DFT results

HSE06 hybrid DFT predicts that the H(i) defect in Ga3AlN4 (Pm, #6) has a transition level (+1/-1) above E_v of 2.94 eV and a transition level (+1/-1) below E_c of 0.77 eV.

r2SCAN meta-GGA gives BaCaMg2Rh (P4/mmm) an electric field gradient V_zz at Rh of 8.73 ×10²¹ V/m².